Within r2SCAN+U, monoclinic InO<sub>6</sub>V<sub>2</sub> (space group C2, No. 5) is found to have a Curie temp. of 19 K, a magnetic ordering temperature in the mean-field approximation of 24 K, a Weiss temperature θ<sub>W</sub> of 24 K, a spin wave (SW) bandwidth W<sub>SW</sub> of 17 meV, a spin-wave stiffness of 59 meV Å² and a micromagnetic exchange stiffness of 0.24 pJ/m.
Within r2SCAN, monoclinic C<sub>3</sub>S<sub>2</sub>Sc<sub>6</sub> (space group C2/m, No. 12) is found to have an elastic stiffness constant C<sub>46</sub> of 9.0 GPa.
tetragonal CaSn<sub>3</sub> (space group P4mm, No. 99) was studied in r2SCAN, where its real part of the dielectric constant at a wavelength of 633 nm equals -29 and its ε<sub>2</sub> at 633 nm equals 27.
Within r2SCAN, orthorhombic Ca<sub>2</sub>H<sub>8</sub>Hf (space group Imm2, No. 44) is found to have an electron DOS effective mass of 1.5 mₑ, a N<sub>C</sub> (300 K) of 4.7e+19 per cm³, a spacing of the two lowest CBs of 1.24 eV, a hole effective mass of 0.99 mₑ, a valence-band density-of-states effective mass of 3.8 mₑ and a valence band effective density of states N<sub>v</sub> at 300 K of 1.8e+20 per cm³.
Within r2SCAN+U, scaled to measurement, Ca4YO(BO3)3 (space group Cm) is found to have a r²SCAN+U emission energy E<sub>em</sub> of Mn²⁺ of 2.05 eV.
Within r2SCAN, tetragonal CuGaNiZn (space group P4mm, No. 99) is found to have a zz component of the Ni electric-field-gradient tensor in its principal axis system of 0.45 ×10²¹ V/m², an asymmetry parameter η of the Ni EFG tensor of 0.00, a Ni quadrupolar coupling constant C<sub>Q</sub> (absolute value) of 1.76 MHz, a highest zero-field quadrupole resonance frequency of the Ni nuclei of 0.882 MHz, a zz component of the Cu electric-field-gradient tensor in its principal axis system of -1.11 ×10²¹ V/m² and an asymmetry parameter η of the Cu EFG tensor of 0.00.
tetragonal In<sub>2</sub>NiRh (space group P4/mmm, No. 123) was studied in r2SCAN, where its interband imaginary permittivity ε″ at 0.5 eV equals 46, its interband imaginary permittivity ε″ at 0.75 eV equals 34, its interband imaginary permittivity ε″ at 1 eV equals 22, its interband imaginary permittivity ε″ at 1.25 eV equals 13, its interband imaginary permittivity ε″ at 1.5 eV equals 13 and its interband imaginary permittivity ε″ at 2 eV equals 11.
Within HSE06, Cs2PtCl4 (space group P4/mmm) is found to have a calculated lowest direct bandgap of 3.61 eV, a calculated E<sub>g</sub> (with SOC) of 3.32 eV and a calculated smallest direct gap including spin–orbit coupling (SOC) of 3.32 eV.